{"formula": "LaYPdAg", "sg": "Amm2", "xc": "r2SCAN", "unit-cell volume [Å³]": 202.6, "number of atoms in the cell": 8}
{"formula": "LiRhSe2", "sg": "R-3m", "xc": "PBEsol", "unit-cell volume (hexagonal axes) [Å³]": 214.9, "number of atoms in the cell": 12}
{"formula": "LiCu2AlP2", "sg": "P-3m1", "xc": "r2SCAN", "unit-cell volume (6 atoms) [Å³]": 88.92}
{"formula": "CuGaSeS", "sg": "I2_12_12_1", "xc": "r²SCAN+rVV10", "unit-cell volume [Å³]": 318.2, "number of atoms in the cell": 16}